First-principles data

r2SCAN gives ZnS (No. 136) (partner: Ag(001)) a r2SCAN work of adhesion to Ag(001) of 0.44 J m-2, a wetting ratio with the silver (001) surface calculated using the r²SCAN meta-GGA of 0.22 and a r2SCAN interface energy with Ag(001) of 0.91 J m-2.